formula; space group; case; functional; result
monoclinic Y₂IrO₆; P2₁/c; 300 K; r2SCAN; "phononic part of the thermal conductivity 3.7 W/m-K; isotopically pure lattice thermal conductivity 3.7 W/m-K; lattice thermal conductivity at a grain size of 100 nm 2.6 W/m-K; lattice heat diffusivity 1.5 mm²/s; constant-volume heat capacity 2.46 MJ/(m³ K); heat-capacity-weighted anharmonic linewidth (% of frequency) 2.7"
rhombohedral Ca₂TeSe; R-3m; 300 K; r2SCAN+rVV10; "phononic part of the thermal conductivity for heat flow along the crystallographic a axis 6.6 W/m-K; lattice thermal conductivity along [010] 6.6 W/m-K; lattice thermal conductivity along the c axis 7.1 W/m-K"
monoclinic TaVO₄; C2/m; 300 K; r2SCAN+U; "phononic part of the thermal conductivity 15 W/m-K; isotopically pure lattice thermal conductivity 15 W/m-K; lattice thermal conductivity at a grain size of 100 nm 8.1 W/m-K; lattice heat diffusivity 6.0 mm²/s; constant-volume heat capacity 2.41 MJ/(m³ K); heat-capacity-weighted anharmonic linewidth (% of frequency) 1.3"
triclinic Sn(IO₃)₄; P-1; 300 K; r2SCAN+rVV10; "phononic part of the thermal conductivity 1.8 W/m-K; isotopically pure lattice thermal conductivity 1.8 W/m-K; lattice thermal conductivity at a grain size of 100 nm 1.6 W/m-K; lattice heat diffusivity 0.89 mm²/s; constant-volume heat capacity 2.07 MJ/(m³ K); heat-capacity-weighted anharmonic linewidth (% of frequency) 3.4"
2H-SiC; P63mc; at 600 K; r2SCAN; "phononic part of the thermal conductivity 170 W/m-K; isotopically pure lattice thermal conductivity 180 W/m-K; lattice thermal conductivity at a grain size of 100 nm 70 W/m-K; lattice heat diffusivity 50 mm²/s; constant-volume heat capacity 3.33 MJ/(m³ K); heat-capacity-weighted anharmonic linewidth (% of frequency) 0.35"
rhombohedral ScI₃; R-3; 300 K; r2SCAN+rVV10; "phononic part of the thermal conductivity for heat flow along the crystallographic a axis 1.6 W/m-K; lattice thermal conductivity along [010] 1.6 W/m-K; lattice thermal conductivity along the c axis 0.52 W/m-K"
tetragonal BeCdSn₂As₄; I-42m; 600 K; r2SCAN+rVV10; "phononic part of the thermal conductivity 6.1 W/m-K; isotopically pure lattice thermal conductivity 6.1 W/m-K; lattice thermal conductivity at a grain size of 100 nm 3.1 W/m-K; lattice heat diffusivity 3.7 mm²/s; constant-volume heat capacity 1.64 MJ/(m³ K); heat-capacity-weighted anharmonic linewidth (% of frequency) 1.6"
defect chalcopyrite ZnGa₂S₄; -; 600 K; r2SCAN; "phononic part of the thermal conductivity 6.9 W/m-K; isotopically pure lattice thermal conductivity 7.0 W/m-K; lattice thermal conductivity at a grain size of 100 nm 3.8 W/m-K; lattice heat diffusivity 3.6 mm²/s; constant-volume heat capacity 1.92 MJ/(m³ K); heat-capacity-weighted anharmonic linewidth (% of frequency) 2.0"
triclinic NdBO₃; P-1; 600 K; r2SCAN; "phononic part of the thermal conductivity for heat flow along the crystallographic a axis 1.6 W/m-K; lattice thermal conductivity along [010] 1.5 W/m-K; lattice thermal conductivity along the c axis 1.6 W/m-K"
La3BeAlS7; P63; at 600 K; r2SCAN; "phononic part of the thermal conductivity for heat flow along the crystallographic a axis 1.0 W/m-K; lattice thermal conductivity along [010] 1.0 W/m-K; lattice thermal conductivity along the c axis 1.8 W/m-K"
rhombohedral LaY₂ScSe₆; R3; 300 K; r2SCAN+rVV10; "phononic part of the thermal conductivity 1.6 W/m-K; isotopically pure lattice thermal conductivity 1.7 W/m-K; lattice thermal conductivity at a grain size of 100 nm 1.1 W/m-K; lattice heat diffusivity 1.2 mm²/s; constant-volume heat capacity 1.40 MJ/(m³ K); heat-capacity-weighted anharmonic linewidth (% of frequency) 2.5"
monoclinic KYBeF₆; P2₁/m; 300 K; r2SCAN; phononic part of the thermal conductivity for heat flow along the crystallographic a axis 1.2 W/m-K
rhombohedral NiPtO₃; R-3; 600 K; r2SCAN+U; "phononic part of the thermal conductivity 11 W/m-K; isotopically pure lattice thermal conductivity 12 W/m-K; lattice thermal conductivity at a grain size of 100 nm 7.2 W/m-K; lattice heat diffusivity 3.2 mm²/s; constant-volume heat capacity 3.60 MJ/(m³ K); heat-capacity-weighted anharmonic linewidth (% of frequency) 1.7"
InAlP2; P-4m2; at 600 K; r2SCAN; "phononic part of the thermal conductivity 16 W/m-K; isotopically pure lattice thermal conductivity 16 W/m-K; lattice thermal conductivity at a grain size of 100 nm 8.0 W/m-K; lattice heat diffusivity 9.2 mm²/s; constant-volume heat capacity 1.74 MJ/(m³ K); heat-capacity-weighted anharmonic linewidth (% of frequency) 1.3"
Ce3CuSiS7; P63; at 300 K; r2SCAN; "phononic part of the thermal conductivity 2.3 W/m-K; isotopically pure lattice thermal conductivity 2.4 W/m-K; lattice thermal conductivity at a grain size of 100 nm 1.5 W/m-K; lattice heat diffusivity 1.4 mm²/s; constant-volume heat capacity 1.69 MJ/(m³ K); heat-capacity-weighted anharmonic linewidth (% of frequency) 1.8"
Ca3GeO4Cl2; Pnma; at 300 K; r2SCAN; "phononic part of the thermal conductivity for heat flow along the crystallographic a axis 0.91 W/m-K; lattice thermal conductivity along [010] 1.7 W/m-K; lattice thermal conductivity along the c axis 1.3 W/m-K"